At the PET-MAD-S 1.6 (machine-learned potential) level, Ba<sub>3</sub>BiCl<sub>3</sub>Sb<sub>2</sub>Sr<sub>3</sub> in Cm shows a unit cell volume of 914.7 Å³ and a number of formula units Z of 2.
According to rVV10, BCoN<sub>2</sub> in P-6m2 has a unit cell volume of 45.25 Å³, a number of formula units Z of 1 and a volume per atom of 11.31 Å³.
According to RPBE, rock-salt SeZn has a unit cell volume (Z = 4) of 159.0 Å³ and a volume per atom of 19.88 Å³.
At the r2SCAN level, O<sub>8</sub>Yb<sub>2</sub>Zr<sub>3</sub> in C2/m shows a unit cell volume (Z = 2) of 367.6 Å³ and a volume per atom of 14.14 Å³.
According to r2SCAN, Au<sub>2</sub>BaCuTe<sub>3</sub> in P2<sub>1</sub>/m has a unit cell volume (14 atoms) of 442.8 Å³.
According to PBEsol, AgBaO<sub>4</sub>P in I-4 has a unit cell volume of 258.5 Å³ and a number of formula units Z of 2.
At the PBE+D3(BJ) level, S<sub>8</sub>Sn<sub>3</sub>Ti in P-3m1 shows a unit cell volume of 257.9 Å³ and a number of atoms in the cell of 12.
At the r2SCAN level, Ba<sub>2</sub>InPt<sub>2</sub> in C2/c shows a unit cell volume of 552.6 Å³ and a number of formula units Z of 4.
According to GFN1-xTB (tight binding), CuPt-ordered GaP<sub>0.5</sub>As<sub>0.5</sub> has a unit cell volume (hexagonal axes) of 277.9 Å³ and a number of atoms in the cell of 12.
According to PET-MAD-S 1.6 (machine-learned potential), PtCoO2 in R-3m has a unit cell volume (hexagonal axes, 12 atoms) of 122.3 Å³.
According to r2SCAN+U, Co<sub>2</sub>Cu<sub>3</sub>GaO<sub>6</sub> in P6<sub>3</sub>/mcm has a unit cell volume (Z = 2) of 244.8 Å³.
According to r2SCAN+rVV10, In2GaAs3 in I-4m2 has a unit cell volume (Z = 2) of 314.0 Å³.